optB88-vdW gives LaCdPS (R$\bar{3}$m, No. 166) ([0001], [1$\bar{1}$00] shear strain component = +1.8%) a CBM effective mass of 0.16 m₀.